At the HSE06+SOC level, electrons in BaAu2(SO4)4 in C2/m (remark: The electrons are so heavy that they may hop rather than move in bands, which the calculation assumes) shows a Seebeck coefficient α for a doping density of 1e+18/cm³ at 900 K of -814 uV/K, a Seebeck coefficient α for a doping density of 1e+19/cm³ at 900 K of -615 uV/K, a Seebeck coefficient α for a doping density of 1e+20/cm³ at 900 K of -417 uV/K and a Seebeck coefficient α for a doping density of 1e+21/cm³ at 900 K of -217 uV/K.

According to r2SCAN+SOC, hole carriers in SrLa4ON4 in I4/m, #87 (remark: The undoped crystal's own electrons and holes change the coefficient by 10 μV/K or more up to 10¹⁸ per cm³ at 600 K and up to 10¹⁹ at 900 K, and the second set's often at heavier doping and lower temperature too. Those values, of which some even have their sign reversed, hang on the gap, and on giving electrons and holes the same relaxation time. r2SCAN usually makes a gap too narrow. HSE06 gives these bands a gap of 1.31 eV) has a Seebeck coefficient α for a doping density of 1e+18/cm³ at 900 K of -134 uV/K, a Seebeck coefficient α for a doping density of 1e+19/cm³ at 900 K of 392 uV/K, a Seebeck coefficient α for a doping density of 1e+20/cm³ at 900 K of 380 uV/K and a Seebeck coefficient α for a doping density of 1e+21/cm³ at 900 K of 194 uV/K.

According to r2SCAN+SOC, electron carriers in BaMgSiS4 in P21/m, #11 has a Seebeck coefficient α for a doping density of 1e+18/cm³ at 900 K of -761 uV/K, a Seebeck coefficient α for a doping density of 1e+19/cm³ at 900 K of -562 uV/K, a Seebeck coefficient α for a doping density of 1e+20/cm³ at 900 K of -364 uV/K and a Seebeck coefficient α for a doping density of 1e+21/cm³ at 900 K of -170 uV/K.

According to HSE06+SOC, hole carriers in RbSr(CO3)F in P-6m2, #187 has a Seebeck coefficient α for a doping density of 1e+18/cm³ at 900 K of 753 uV/K, a Seebeck coefficient α for a doping density of 1e+19/cm³ at 900 K of 554 uV/K, a Seebeck coefficient α for a doping density of 1e+20/cm³ at 900 K of 356 uV/K and a Seebeck coefficient α for a doping density of 1e+21/cm³ at 900 K of 158 uV/K.

At the r2SCAN+SOC level, electron carriers in cesium dodecahydro-closo-dodecaborate (Cs2B12H12) in Fm-3, #202 shows a Seebeck coefficient α for a doping density of 1e+18/cm³ at 900 K of -562 uV/K, a Seebeck coefficient α for a doping density of 1e+19/cm³ at 900 K of -364 uV/K and a Seebeck coefficient α for a doping density of 1e+20/cm³ at 900 K of -178 uV/K.

At the HSE06+SOC level, hole carriers in LaTiAsO2 in Cmcm, #63 shows a Seebeck coefficient α for a doping density of 1e+18/cm³ at 900 K of -2 uV/K, a Seebeck coefficient α for a doping density of 1e+19/cm³ at 900 K of 25 uV/K and a Seebeck coefficient α for a doping density of 1e+20/cm³ at 900 K of 92 uV/K.

According to r2SCAN+SOC, electron carriers in Ba2Nb2O7 in Cmc21, #36 has a Seebeck coefficient α for a doping density of 1e+18/cm³ at 900 K of -728 uV/K, a Seebeck coefficient α for a doping density of 1e+19/cm³ at 900 K of -530 uV/K, a Seebeck coefficient α for a doping density of 1e+20/cm³ at 900 K of -334 uV/K and a Seebeck coefficient α for a doping density of 1e+21/cm³ at 900 K of -154 uV/K.

According to HSE06+SOC, hole carriers in CuAu-type InGaP2 has a Seebeck coefficient α for a doping density of 1e+18/cm³ at 900 K of 659 uV/K, a Seebeck coefficient α for a doping density of 1e+19/cm³ at 900 K of 462 uV/K, a Seebeck coefficient α for a doping density of 1e+20/cm³ at 900 K of 272 uV/K and a Seebeck coefficient α for a doping density of 1e+21/cm³ at 900 K of 117 uV/K.

At the HSE06+SOC level, electrons in AgCuIn2Se4 in I-42m shows a Seebeck coefficient α for a doping density of 1e+18/cm³ at 900 K of -286 uV/K and a Seebeck coefficient α for a doping density of 1e+19/cm³ at 900 K of -161 uV/K.

At the HSE06+SOC level, electron carriers in Bi2Cu2O2TeS in P4mm, #99 shows a Seebeck coefficient α for a doping density of 1e+18/cm³ at 900 K of 12 uV/K, a Seebeck coefficient α for a doping density of 1e+19/cm³ at 900 K of -38 uV/K, a Seebeck coefficient α for a doping density of 1e+20/cm³ at 900 K of -156 uV/K and a Seebeck coefficient α for a doping density of 1e+21/cm³ at 900 K of -88 uV/K.

At the r2SCAN+SOC level, electron carriers in half-Heusler TaCoSn in F-43m, #216 (remark: The undoped crystal's own electrons and holes change the coefficient by 10 μV/K or more up to 10¹⁸ per cm³ at 900 K, and the second set's often at heavier doping and lower temperature too. Those values hang on the gap, and on giving electrons and holes the same relaxation time. HSE06 gives these bands a gap of 1.44 eV) shows a Seebeck coefficient α for a doping density of 1e+18/cm³ at 900 K of -527 uV/K, a Seebeck coefficient α for a doping density of 1e+19/cm³ at 900 K of -557 uV/K, a Seebeck coefficient α for a doping density of 1e+20/cm³ at 900 K of -364 uV/K and a Seebeck coefficient α for a doping density of 1e+21/cm³ at 900 K of -181 uV/K.

At the r2SCAN+SOC level, electron carriers in lanthanum tantalum oxynitride (LaTaON2) in Fmmm, #69 (remark: The undoped crystal's own electrons and holes change the coefficient by 10 μV/K or more up to 10¹⁸ per cm³ at 900 K, and the second set's often at heavier doping and lower temperature too. Those values hang on the gap, and on giving electrons and holes the same relaxation time. r2SCAN usually makes a gap too narrow. HSE06 gives these bands a gap of 1.60 eV) shows a Seebeck coefficient α for a doping density of 1e+18/cm³ at 900 K of -566 uV/K, a Seebeck coefficient α for a doping density of 1e+19/cm³ at 900 K of -476 uV/K, a Seebeck coefficient α for a doping density of 1e+20/cm³ at 900 K of -282 uV/K and a Seebeck coefficient α for a doping density of 1e+21/cm³ at 900 K of -111 uV/K.

At the HSE06+SOC level, electron carriers in Na2LiAlP2 in Cmce, #64 shows a Seebeck coefficient α for a doping density of 1e+18/cm³ at 900 K of -679 uV/K, a Seebeck coefficient α for a doping density of 1e+19/cm³ at 900 K of -481 uV/K, a Seebeck coefficient α for a doping density of 1e+20/cm³ at 900 K of -285 uV/K and a Seebeck coefficient α for a doping density of 1e+21/cm³ at 900 K of -114 uV/K.

At the HSE06+SOC level, hole carriers in Mg3CrN4 in Pmn21, #31 shows a Seebeck coefficient α for a doping density of 1e+18/cm³ at 900 K of 819 uV/K, a Seebeck coefficient α for a doping density of 1e+19/cm³ at 900 K of 620 uV/K, a Seebeck coefficient α for a doping density of 1e+20/cm³ at 900 K of 423 uV/K and a Seebeck coefficient α for a doping density of 1e+21/cm³ at 900 K of 232 uV/K.

According to r2SCAN+SOC, electron carriers in Cd4Te3Se in R3m, #160 (remark: The undoped crystal's own electrons and holes change the coefficient by 10 μV/K or more up to 10¹⁸ per cm³ at 900 K, and the second set's often at heavier doping and lower temperature too. Those values hang on the gap, and on giving electrons and holes the same relaxation time. r2SCAN usually makes a gap too narrow. HSE06 gives these bands a gap of 0.91 eV) has a Seebeck coefficient α for a doping density of 1e+18/cm³ at 900 K of -308 uV/K, a Seebeck coefficient α for a doping density of 1e+19/cm³ at 900 K of -177 uV/K and a Seebeck coefficient α for a doping density of 1e+20/cm³ at 900 K of -65 uV/K.

At the HSE06+SOC level, hole carriers in PdF2-type magnesium fluoride (remark: The holes are so heavy that they may hop rather than move in bands, which the calculation assumes) shows a Seebeck coefficient α for a doping density of 1e+18/cm³ at 900 K of 927 uV/K, a Seebeck coefficient α for a doping density of 1e+19/cm³ at 900 K of 729 uV/K, a Seebeck coefficient α for a doping density of 1e+20/cm³ at 900 K of 530 uV/K and a Seebeck coefficient α for a doping density of 1e+21/cm³ at 900 K of 332 uV/K.

At the HSE06+SOC level, electron carriers in calcium hydride bromide (CaHBr) in P4/nmm, #129 shows a Seebeck coefficient α for a doping density of 1e+18/cm³ at 900 K of -682 uV/K, a Seebeck coefficient α for a doping density of 1e+19/cm³ at 900 K of -484 uV/K, a Seebeck coefficient α for a doping density of 1e+20/cm³ at 900 K of -289 uV/K and a Seebeck coefficient α for a doping density of 1e+21/cm³ at 900 K of -121 uV/K.

At the HSE06+SOC level, electron carriers in hafnium germanate (HfGeO4) in I41/amd, #141 shows a Seebeck coefficient α for a doping density of 1e+18/cm³ at 900 K of -543 uV/K, a Seebeck coefficient α for a doping density of 1e+19/cm³ at 900 K of -346 uV/K and a Seebeck coefficient α for a doping density of 1e+20/cm³ at 900 K of -164 uV/K.

According to r2SCAN+SOC, electron carriers in HfZr3O8 in P-1, #2 has a Seebeck coefficient α for a doping density of 1e+18/cm³ at 900 K of -750 uV/K, a Seebeck coefficient α for a doping density of 1e+19/cm³ at 900 K of -552 uV/K, a Seebeck coefficient α for a doping density of 1e+20/cm³ at 900 K of -355 uV/K and a Seebeck coefficient α for a doping density of 1e+21/cm³ at 900 K of -168 uV/K.

According to r2SCAN+SOC, holes in Sc2Mo3O12 in Pbcn (remark: The holes are so heavy that they may hop rather than move in bands, which the calculation assumes) has a Seebeck coefficient α for a doping density of 1e+18/cm³ at 900 K of 847 uV/K, a Seebeck coefficient α for a doping density of 1e+19/cm³ at 900 K of 649 uV/K, a Seebeck coefficient α for a doping density of 1e+20/cm³ at 900 K of 451 uV/K and a Seebeck coefficient α for a doping density of 1e+21/cm³ at 900 K of 255 uV/K.

According to r2SCAN+SOC, electron carriers in MgZnO2 in P3m1, #156 has a Seebeck coefficient α for a doping density of 1e+18/cm³ at 900 K of -478 uV/K, a Seebeck coefficient α for a doping density of 1e+19/cm³ at 900 K of -283 uV/K and a Seebeck coefficient α for a doping density of 1e+20/cm³ at 900 K of -116 uV/K.

According to HSE06+SOC, hole carriers in Bi3NbO7 in P-1, #2 has a Seebeck coefficient α for a doping density of 1e+18/cm³ at 900 K of 731 uV/K, a Seebeck coefficient α for a doping density of 1e+19/cm³ at 900 K of 533 uV/K, a Seebeck coefficient α for a doping density of 1e+20/cm³ at 900 K of 335 uV/K and a Seebeck coefficient α for a doping density of 1e+21/cm³ at 900 K of 142 uV/K.

According to r2SCAN+SOC, hole carriers in InGa5As4 in R3m, #160 (remark: The undoped crystal's own electrons and holes change the coefficient by 10 μV/K or more up to 10²⁰ per cm³ at 300 K, up to 10²⁰ at 600 K and up to 10²⁰ at 900 K, and the second set's often at heavier doping and lower temperature too. Those values, of which some even have their sign reversed, hang on the overlap, and on giving electrons and holes the same relaxation time. r2SCAN can close a real gap. HSE06 gives these bands no gap) has a Seebeck coefficient α for a doping density of 1e+18/cm³ at 900 K of -9 uV/K, a Seebeck coefficient α for a doping density of 1e+19/cm³ at 900 K of -9 uV/K, a Seebeck coefficient α for a doping density of 1e+20/cm³ at 900 K of -8 uV/K and a Seebeck coefficient α for a doping density of 1e+21/cm³ at 900 K of -4 uV/K.

According to HSE06, holes in Ho2Be2SiO7 in P-421m (remark: The holes are so heavy that they may hop rather than move in bands, which the calculation assumes) has a Seebeck coefficient α for a doping density of 1e+18/cm³ at 900 K of 885 uV/K, a Seebeck coefficient α for a doping density of 1e+19/cm³ at 900 K of 687 uV/K, a Seebeck coefficient α for a doping density of 1e+20/cm³ at 900 K of 488 uV/K and a Seebeck coefficient α for a doping density of 1e+21/cm³ at 900 K of 290 uV/K.